Computed values

AgTaWO6 in R3 by DFT-r2SCAN -> vib. free energy (50 K) 63 meV per atom, vib. free energy (100 K) 60 meV per atom, vib. free energy (200 K) 49 meV per atom, vib. free energy (298 K) 29 meV per atom, vib. free energy (600 K) -69 meV per atom, vib. free energy (1000 K) -253 meV per atom
KCuGaF₆ in P2₁/c by DFT-r2SCAN -> vib. free energy (50 K) 49 meV per atom, vib. free energy (100 K) 46 meV per atom, vib. free energy (200 K) 32 meV per atom, vib. free energy (298 K) 9 meV per atom, vib. free energy (600 K) -101 meV per atom, vib. free energy (1000 K) -304 meV per atom
CsGd2Ag3Se5 in Cmcm by r²SCAN+rVV10 -> vib. free energy (50 K) 19 meV per atom, vib. free energy (100 K) 11 meV per atom, vib. free energy (200 K) -17 meV per atom, vib. free energy (298 K) -58 meV per atom, vib. free energy (600 K) -227 meV per atom, vib. free energy (1000 K) -511 meV per atom
BeS in P6₃mc by DFT-r2SCAN -> vib. free energy (50 K) 75 meV per atom, vib. free energy (100 K) 75 meV per atom, vib. free energy (200 K) 69 meV per atom, vib. free energy (298 K) 57 meV per atom, vib. free energy (600 K) -14 meV per atom, vib. free energy (1000 K) -162 meV per atom
Li2UMo2O10 in P-1 by DFT-r2SCAN -> vib. free energy (50 K) 68 meV per atom, vib. free energy (100 K) 66 meV per atom, vib. free energy (200 K) 54 meV per atom, vib. free energy (298 K) 34 meV per atom, vib. free energy (600 K) -61 meV per atom, vib. free energy (1000 K) -243 meV per atom
CaTa₂O₆ in C2/m by DFT-r2SCAN -> vib. free energy (50 K) 69 meV per atom, vib. free energy (100 K) 67 meV per atom, vib. free energy (200 K) 57 meV per atom, vib. free energy (298 K) 40 meV per atom, vib. free energy (600 K) -48 meV per atom, vib. free energy (1000 K) -219 meV per atom
Ga4B6O15 in R3 by DFT-r2SCAN -> vib. free energy (50 K) 109 meV per atom, vib. free energy (100 K) 108 meV per atom, vib. free energy (200 K) 103 meV per atom, vib. free energy (298 K) 93 meV per atom, vib. free energy (600 K) 32 meV per atom, vib. free energy (1000 K) -96 meV per atom
DyOF in R-3m by DFT-r2SCAN -> vib. free energy (50 K) 54 meV per atom, vib. free energy (100 K) 52 meV per atom, vib. free energy (200 K) 41 meV per atom, vib. free energy (298 K) 22 meV per atom, vib. free energy (600 K) -76 meV per atom, vib. free energy (1000 K) -262 meV per atom
FeAuO₄ in I4₁md by r²SCAN+U -> vib. free energy (50 K) 69 meV per atom, vib. free energy (100 K) 68 meV per atom, vib. free energy (200 K) 60 meV per atom, vib. free energy (298 K) 45 meV per atom, vib. free energy (600 K) -37 meV per atom, vib. free energy (1000 K) -200 meV per atom
double perovskite NiMnIn₂O₆ by r²SCAN+U -> vib. free energy (50 K) 66 meV per atom, vib. free energy (100 K) 64 meV per atom, vib. free energy (200 K) 56 meV per atom, vib. free energy (298 K) 40 meV per atom, vib. free energy (600 K) -45 meV per atom, vib. free energy (1000 K) -212 meV per atom
tetragonal Ba₂YCu₃O₆ by DFT-r2SCAN -> vib. free energy (50 K) 49 meV per atom, vib. free energy (100 K) 46 meV per atom, vib. free energy (200 K) 32 meV per atom, vib. free energy (298 K) 10 meV per atom, vib. free energy (600 K) -100 meV per atom, vib. free energy (1000 K) -302 meV per atom
Gd₃(BO₃)₂F₃ in C2/c by DFT-r2SCAN -> vib. free energy (50 K) 79 meV per atom, vib. free energy (100 K) 78 meV per atom, vib. free energy (200 K) 68 meV per atom, vib. free energy (298 K) 52 meV per atom, vib. free energy (600 K) -33 meV per atom, vib. free energy (1000 K) -199 meV per atom
CaPtIn₂ in Cmcm by DFT-r2SCAN -> vib. free energy (50 K) 21 meV per atom, vib. free energy (100 K) 15 meV per atom, vib. free energy (200 K) -11 meV per atom, vib. free energy (298 K) -49 meV per atom, vib. free energy (600 K) -208 meV per atom, vib. free energy (1000 K) -479 meV per atom
BaSr(CO₃)₂ in C2/c by DFT-r2SCAN -> vib. free energy (50 K) 95 meV per atom, vib. free energy (100 K) 93 meV per atom, vib. free energy (200 K) 81 meV per atom, vib. free energy (298 K) 62 meV per atom, vib. free energy (600 K) -28 meV per atom, vib. free energy (1000 K) -196 meV per atom
MnAuSn in F-43m by DFT-r2SCAN -> vib. free energy (50 K) 22 meV per atom, vib. free energy (100 K) 16 meV per atom, vib. free energy (200 K) -10 meV per atom, vib. free energy (298 K) -46 meV per atom, vib. free energy (600 K) -204 meV per atom, vib. free energy (1000 K) -473 meV per atom
Sr₂Ge₃O₈ in C2/m by DFT-r2SCAN -> vib. free energy (50 K) 69 meV per atom, vib. free energy (100 K) 68 meV per atom, vib. free energy (200 K) 59 meV per atom, vib. free energy (298 K) 44 meV per atom, vib. free energy (600 K) -40 meV per atom, vib. free energy (1000 K) -205 meV per atom